DFT results

| Formula | Space group | Theory | Remark | Result |
|---|---|---|---|---|
| Ag2PbSnSe4 | C2 | GGA-PBE | - | cell volume (Z = 2) 502.7 Å³ |
| AgNPdSr₂ | P4/mmm | r²SCAN | - | cell volume 112.5 Å³; number of formula units Z 1 |
| BaCo₄La₂O₁₀Sr | I4/mmm | r2SCAN+rVV10 | doubtful: the cells may be in different spin or electronic states, so their differences needn't come from the stated change | cell volume 465.8 Å³; number of formula units Z 2 |
| C40 TaSi2 | P6422 | r²SCAN | - | cell volume (Z = 3) 129.7 Å³ |
| GeO₈Si₃ | P3₂21 | r²SCAN | - | cell volume 461.9 Å³; number of formula units Z 3 |
| CaCu₂Sr₃ | P4/mmm | r²SCAN | - | cell volume 200.7 Å³; number of formula units Z 1 |
| As₅Ga₆InN₂ | Cm | PET-OMat-S (machine-learned potential) | - | cell volume 570.4 Å³; number of formula units Z 2 |
| CuGeO₂ | Cmc2₁ | GGA-PBE | - | cell volume (Z = 4) 196.9 Å³ |
| BaCoNiP₂ | I4̄m2 | HSE | - | cell volume 180.9 Å³; number of atoms in the cell 10 |
| O₅SnW | Pm | GGA-PBEsol | - | cell volume 95.52 Å³; number of atoms in the cell 7; volume per atom 13.65 Å³ |
| B₇GaN₈ | Imm2 | r2SCAN+D3(BJ) | - | cell volume (32 atoms) 311.3 Å³ |
| CsVS3 | P-1 | r2SCAN+rVV10 | - | cell volume (Z = 2) 269.1 Å³ |
| Bi₁₂InO₄₈Sc₁₁ | C2 | r2SCANh | - | cell volume (144 atoms) 1801 Å³ |
| O₈TiZr₃ | P4̄3m | HSE | - | cell volume 129.8 Å³; number of atoms in the cell 12 |
| titanium(IV) oxide(B) | C2/m | GGA-PBEsol | - | cell volume 283.9 Å³; number of formula units Z 8 |
| Ac₂Br₃ClF₂ | P3m1 | r2SCAN+rVV10 | - | cell volume (8 atoms) 223.6 Å³; volume per atom 27.95 Å³ |
| Cu₂HfTi₃ | P4mm | GGA-PBEsol | - | cell volume 93.81 Å³; number of formula units Z 1 |
| C₂SeSnV₄ | P6̄m2 | GGA-PBEsol | - | cell volume 99.82 Å³; number of formula units Z 1 |
| AlCaPt | P6̄2m | PET-OMat-S (machine-learned potential) | - | cell volume (Z = 3) 180.4 Å³ |
| calcium titanium trioxide | P4mm | PET-OMAD-S (machine-learned potential) | doubtful: it relaxed to a cell whose proportions differ from the given one's by over 8% | cell volume 58.36 Å³; number of formula units Z 1; volume per atom 11.67 Å³ |
| Co₃Cu₂Nb₄Ni₃ | Pm | PET-OMat-S (machine-learned potential) | - | cell volume 157.2 Å³; number of atoms in the cell 12 |
| C₂V₃Zn | P6₃/mmc | PET-MAD-S 1.6 (machine-learned potential) | - | cell volume (Z = 2) 130.0 Å³; volume per atom 10.83 Å³ |
| AlGaNb₆ | Pm3̄ | r²SCAN | - | cell volume 138.0 Å³; number of formula units Z 1 |
| BaCo₂LaO₅ | P4/mmm | r²SCAN | - | cell volume (Z = 2) 238.9 Å³; volume per atom 13.27 Å³ |